compound	symmetry	method	result
Cr(100) [Im-3m]/BN(0001) [P63/mmc] stack	-	r2SCAN+rVV10	shortest interfacial contact distance 2.28 Å; interfacial dipole shift 1.40 eV
Au1 Rb1 Te3 Y1	Cmcm, orthorhombic	r2SCAN+rVV10	per-atom electron population of the occupied Rb(4p) states 6.0; DOS-weighted average of E − EF over occupied Rb 4p states -11.06 eV; per-atom electron population of the occupied Y(4d) states 2.0; per-atom electron population of the occupied Au(5d) states 9.7; DOS-weighted average of E − EF over occupied Au 5d states -3.97 eV; per-atom electron population of the occupied Te(5s) states 1.8
Mn1 S4 Ta1	P2/m, monoclinic	r2SCAN+rVV10	average atomic basin volume of manganese from Bader analysis 9.5 Å³; average atomic basin volume of tantalum from Bader analysis 11.8 Å³; average atomic basin volume of sulfur from Bader analysis 24.7 Å³
Ca2 Ge3 Pt4	Cmce, orthorhombic	r2SCAN	shortest Pt–Ge bond length 2.56 Å; shortest Ca–Pt bond length 2.97 Å